DFT results

r2SCAN+U predicts that triclinic Y2Co(SO4)2(TeO3)2 in #2 (at 300 K) has an isochoric heat capacity of 2.03 MJ/(m³ K).

DFT-PBEsol gives tetragonal LaIrSn3 in #107 a lowest optical phonon at the zone centre (negative if imaginary) of 61.76 cm⁻¹, a resistivity from phonons at 300 K (in the basal plane) of 35.69 μΩ cm, a resistivity from phonons at 300 K (along c) of 28.20 μΩ cm, an electron-phonon coupling constant λ of 0.292 and an electrons' mean free path at 300 K of 8.547 nm.

r2SCAN+rVV10 shifted to the HSE06 gap predicts that tetragonal antiperovskite Li2(OH)Cl has a refractive index at long wavelengths of 1.62, an electronic permittivity of 2.64, a refractive index at 589 nm of 1.64, a birefringence at long wavelengths of 0.033, a birefringence at 589 nm of 0.033 and a Abbe number of 58.

DFT-r2SCAN gives orthorhombic Y3AlO6 in #36 a rms displacement at 298 K (O, a) of 0.079 Å, a rms displacement at 298 K (O, b) of 0.076 Å and a rms displacement at 298 K (O, c) of 0.073 Å.

DFT-r2SCAN gives tetragonal Cr2B in #140 a bulk modulus of 314 GPa.

r2SCAN+rVV10 predicts that oP10-CrB4 (001) covered by hexagonal Nd (0001) has a work of separation of 3.47 J/m², a shortest distance across of 2.52 Å and a contact potential of -1.43 eV.

DFT-r2SCAN gives tetragonal CaIrGeSi2 in #107 a states at the Fermi level per eV per atom of its element (Ca 3d) of 0.22, a states at the Fermi level per eV per atom of its element (Ir 5d) of 0.36, a states at the Fermi level per eV per atom of its element (Ge 4s) of 0.029, a states at the Fermi level per eV per atom of its element (Ge 4p) of 0.30 and a states at the Fermi level per eV per atom of its element (Si 3p) of 0.25.

HSE06+SOC gives holes in BaSnS2 in P21/c a Seebeck coefficient at 300 K (doping 1e+18 per cm³) of 465 μV/K, a Seebeck coefficient at 300 K (doping 1e+19 per cm³) of 271 μV/K, a Seebeck coefficient at 300 K (doping 1e+20 per cm³) of 112 μV/K and a Seebeck coefficient at 300 K (doping 1e+21 per cm³) of 47 μV/K.

r2SCAN with HSE06 band edges gives Tl/GaP (100) (remark: this method failed a lab check: a barrier's change between two contacts on one III–V crystal; this method failed a lab check: a barrier's change between two nitrides or other such compounds on Si or Ge) an electron barrier of 1.57 eV and a hole barrier of 0.67 eV.

r2SCAN+rVV10 predicts that Immm V3B4(001) on Fm-3m CaF2(110) has a shortest distance across of 2.01 Å and an interface dipole of 2.76 eV.

r2SCAN+rVV10 predicts that rhombohedral RbTl2InBr6 in #148 has an electron density of states mass of 5.0 m_e, an effective density of conduction states at 300 K of 2.8e+20 per cm³, a distance to the next conduction band of 0.96 eV, a hole mass of 1.9 m_e, a hole density of states mass of 2.2 m_e and an effective density of valence states at 300 K of 8e+19 per cm³.

DFT-PBEsol predicts that the rhombohedral Li2HCl (11-20) surface in #166 (15.0 Å film) has a surface energy of 0.32 J/m².

rev-vdW-DF2 gives trigonal Hf5S2Se6Te2 in #156 (-1.2% biaxial strain in the (0001) plane) a density of states within about 0.4 eV of the Fermi level of 0.214 states/eV per atom, an energy relative to the unstrained cell of 2.975 meV/atom and a mean in-plane stress, positive in tension of -1.461 GPa.

rigid-ion Morse (force field) predicts that cubic BaO in #216 has an energy relative to the rocksalt structure of 351.1 meV/atom.

DFT (LDA) predicts that TiPdAu in Cmme (2 + 2 superlattice) (remark: doubtful: it includes the strain energy of another functional's geometry) has a formation energy of -0.60 eV per atom.

r2SCAN shifted to the HSE06 gap gives rhombohedral Ca3NpO6 in #148 a refractive index at 589 nm (across c) of 1.91 and a refractive index at 589 nm (along c) of 1.89.

DFT-r2SCAN gives triclinic BaSc2(P2O7)2 in #2 an elastic constant (C44) of 31.0 GPa, an elastic constant (C55) of 27.1 GPa, an elastic constant (C66) of 40.0 GPa, an elastic constant (C14) of -0.3 GPa, an elastic constant (C15) of 8.0 GPa and an elastic constant (C16) of 9.3 GPa.

DFT-HSE06 predicts that monoclinic LiGaI4 in #14 has a theoretical band gap of 3.41 eV.

DFT-r2SCAN predicts that trigonal Sr2RuGa6 in #164 has a permittivity at 633 nm (ε1) of -11 and a permittivity at 633 nm (ε2) of 20.

r2SCAN+rVV10 gives the kesterite-type Cu2ZnSnSe4 (213) surface a surface energy of 0.61 J/m².

optB88-vdW predicts that tetragonal Hf2V in #129 has a density of states within about 0.4 eV of the Fermi level of 1.258 states/eV per atom.

DFT-r2SCAN predicts that orthorhombic YZr2Cu4Si4 in #71 has an electrons per atom (filled shells, Si 3p) of 3.2 and a band centre from the Fermi level (filled shells, Si 3p) of -3.79 eV.

r2SCAN+rVV10 gives tetragonal Ba2MgAg3Sb4 in #115 a mean Bader charge (Ba) of 1.32 e, a mean Bader charge (Mg) of 1.55 e, a mean Bader charge (Ag) of -0.26 e and a mean Bader charge (Sb) of -0.85 e.

DFT-r2SCAN predicts that tetragonal La2Cu3Ga5 in #115 has a mean Bader charge (La) of 1.50 e, a mean Bader charge (Cu) of -0.41 e and a mean Bader charge (Ga) of -0.35 e.

DFT-r2SCAN predicts that LaCoAg in C2/m has a magnetic moment of 0.00 μB per atom.

DFT-r2SCAN gives ThPaO4 in R-3m a sizes of spin moments (with spin-orbit coupling, Pa) of 0.61 μB and a net spin moment (with spin-orbit coupling) of 0.89 μB per formula unit.

DFT-r2SCAN gives monoclinic TlV5S8 in #8 a bulk modulus of 66 GPa.

DFT-r2SCAN gives cubic Ba3SrAl2Os2O12 in #224 a shear modulus of 105 GPa and a Young's modulus of 264 GPa.

DFT-r2SCAN gives Sc6NiRu in I4/mmm a wavelength (dip in reflectance) of 520 nm and a reflectance (dip in reflectance) of 41 %.

r2SCAN+rVV10 gives tetragonal Cd3BeTe4 in #121 a bulk modulus of 47 GPa.

DFT-r2SCAN gives orthorhombic SrFe2In3 in #63 a magnetic moment of 0.00 μB per atom.

DFT-r2SCAN predicts that orthorhombic Ca3Cd2In in #65 has a wavelength (dip in reflectance) of 660 nm and a reflectance (dip in reflectance) of 49 %.